Simulation summary

BEEF-vdW gives TiC (I4/mmm, #139) a volume of the unit cell of 40.76 Å³ and a number of atoms in the cell of 4. PBE+U gives TlCr2O5 (Pmn21, #31) a volume of the unit cell of 277.3 Å³ and a number of formula units Z of 2.